{"formula": "Pt1 Se4 Ti1", "sg": "C2/m", "case": "free-standing 2D crystal, 2 monolayers", "xc": "r2SCAN+D3(BJ)", "cleaving energy [J/m²]": 0.47}
{"formula": "As3 Bi1 S6", "sg": "P2₁/m", "case": "free-standing 2D crystal, 1L", "xc": "HSE06+D3", "remark": "doubtful: the k-mesh, or the interpolation on it, may be too coarse", "cleaving energy [J/m²]": 0.38}
{"formula": "CdHgTe2", "sg": "P21/c", "case": "sheet, 1 layer", "xc": "rVV10", "cleaving energy [J/m²]": 0.43}
{"formula": "2H-stannic sulfide", "sg": "P3̄m1", "case": "free-standing 2D crystal, 3 monolayers", "xc": "r2SCAN+D3(BJ)", "cleaving energy [J/m²]": 0.30}
{"formula": "ordered PdSe₀.₅S₁.₅", "sg": "Pc", "case": "free-standing 2D crystal, 3 monolayers", "xc": "r2SCAN+rVV10", "cleaving energy [J/m²]": 0.49}
{"formula": "ZrSnSe4", "sg": "Cmc21", "case": "sheet, 1 layer", "xc": "PET-MAD-S 1.6+D3(BJ) (machine-learned potential)", "cleaving energy [J/m²]": 0.32}
{"formula": "Ag1 Bi1 P2 Se6", "sg": "R3̄", "case": "free-standing 2D crystal, 2 monolayers", "xc": "r2SCAN+rVV10", "cleaving energy [J/m²]": 0.28}
{"formula": "Ga1 In1 S1 Se1", "sg": "P3m1", "case": "free-standing 2D crystal, 2 monolayers", "xc": "r2SCAN+D3(BJ)-ATM", "cleaving energy [J/m²]": 0.22}
{"formula": "PbCdBr2I2", "sg": "C2/m", "case": "sheet, 4 layers", "xc": "rVV10", "cleaving energy [J/m²]": 0.26}
{"formula": "I6 Mg2 V1", "sg": "P3̄1m", "case": "free-standing 2D crystal, 2 monolayers", "xc": "rVV10", "cleaving energy [J/m²]": 0.28}
{"formula": "Ag1 Br1 Cl1", "sg": "Cm", "case": "free-standing 2D crystal, 1L", "xc": "r2SCAN+D3(BJ)", "cleaving energy [J/m²]": 0.29}
{"formula": "Ag2TeI6", "sg": "P-31m", "case": "sheet, 1 layer", "xc": "PET-OMat-S+D3(BJ) (machine-learned potential)", "cleaving energy [J/m²]": 0.22}
{"formula": "Bi2 Sb4 Se4 Te5", "sg": "Cm", "case": "free-standing 2D crystal, 2 monolayers", "xc": "rVV10", "cleaving energy [J/m²]": 0.43}
{"formula": "Mo1 S6 W1 Zr1", "sg": "Cm", "case": "free-standing 2D crystal, 2 monolayers", "xc": "r2SCAN+D3(BJ)", "cleaving energy [J/m²]": 0.45}
{"formula": "W2S3Te", "sg": "P2/m", "case": "sheet, 3 layers", "xc": "HSE06+D3", "cleaving energy [J/m²]": 0.39}
{"formula": "I3 Nb1 Te1", "sg": "P2/c", "case": "free-standing 2D crystal, 1L", "xc": "PET-MAD-S 1.6+D3(BJ) (machine-learned potential)", "cleaving energy [J/m²]": 0.25}
{"formula": "zirconium(IV) selenide", "sg": "R3̄m", "case": "free-standing 2D crystal, 3 monolayers", "xc": "r2SCAN+D3(BJ)", "cleaving energy [J/m²]": 0.34}
{"formula": "Pt1 S6 Sn1 Ti1", "sg": "R3", "case": "free-standing 2D crystal, 4 monolayers", "xc": "DFT-LDA", "cleaving energy [J/m²]": 0.29}
{"formula": "ordered W₀.₆Mo₀.₄S₂", "sg": "Cm", "case": "free-standing 2D crystal, 2 monolayers", "xc": "PET-OMAD-S+D3(BJ) (machine-learned potential)", "cleaving energy [J/m²]": 0.94}
{"formula": "hafnium molybdate", "sg": "P3̄m1", "case": "free-standing 2D crystal, 2 monolayers", "xc": "rev-vdW-DF2", "cleaving energy [J/m²]": 0.38}
{"formula": "antimony monophosphide", "sg": "R3m", "case": "free-standing 2D crystal, 3 monolayers", "xc": "rVV10", "cleaving energy [J/m²]": 0.77}
{"formula": "Ge1 I4 Pb1", "sg": "C2/m", "case": "free-standing 2D crystal, 1L", "xc": "r2SCAN+rVV10", "cleaving energy [J/m²]": 0.20}
{"formula": "Hg1 O3 V1", "sg": "P1̄", "case": "free-standing 2D crystal, 2 monolayers", "xc": "r2SCAN+D3(BJ)", "cleaving energy [J/m²]": 0.80}
{"formula": "B2 F2 O3 Pb1", "sg": "P31m", "case": "free-standing 2D crystal, 1L", "xc": "rev-vdW-DF2", "cleaving energy [J/m²]": 1.60}
{"formula": "Mg2Ga2S2Se3", "sg": "P-3m1", "case": "sheet, 2 layers", "xc": "rVV10", "cleaving energy [J/m²]": 0.33}
{"formula": "indium(II) telluride", "sg": "R3̄m", "case": "free-standing 2D crystal, 2 monolayers", "xc": "r2SCAN+D4+SOC", "cleaving energy [J/m²]": 0.20}
{"formula": "Ca1 I6 Th1", "sg": "C2/m", "case": "free-standing 2D crystal, 1L", "xc": "rVV10", "cleaving energy [J/m²]": 0.26}
{"formula": "SnPtO4", "sg": "C2/m", "case": "sheet, 3 layers", "xc": "rVV10", "cleaving energy [J/m²]": 0.56}
{"formula": "Ni1 O8 Pt3", "sg": "R3̄m", "case": "free-standing 2D crystal, 1L", "xc": "r2SCAN+rVV10", "cleaving energy [J/m²]": 0.41}
{"formula": "Bi1 Se1 Sn1", "sg": "P3m1", "case": "free-standing 2D crystal, 1L", "xc": "r2SCAN+rVV10", "cleaving energy [J/m²]": 0.77}
{"formula": "Cd1 I4 Pb1", "sg": "C2/m", "case": "free-standing 2D crystal, 1L", "xc": "PET-OMat-S+D3(BJ) (machine-learned potential)", "cleaving energy [J/m²]": 0.19}